| Compound | Symmetry | System | Theory | Remark | Calculated band gap [eV] | measured |
|---|---|---|---|---|---|---|
| ZnO | P63mc | - | HSE06 | - | 2.43 | ZnO (phase not stated): band gap = 3.4 eV (intrinsic, undoped) |
| Co5 Ir1 Ti6 | Immm, #71 | [010] axis strained by +2%, remaining dimensions unchanged | r2SCAN | - | 0.00 | - |
| Bi2 In3 O8 | C2/m, #12 | - | HSE06 | - | 0.00 | - |
| Hf3 Pb1 | Cmcm, #63 | - | HSE06 | - | 0.00 | - |
| Ce1 Cs3 La2 Se6 | C2/m, #12 | - | HSE06 | - | 2.89 | - |
| F2 Ni1 Pt1 | R-3m, #166 | - | HSE06 | - | 0.00 | - |
| Dy14In2O23(O2) | P1 | - | HSE06 | 4f levels left out | 4.77 | - |
| Al4 B4 O14 Pb1 Sr1 | P-1, #2 | - | HSE06 | - | 5.40 | - |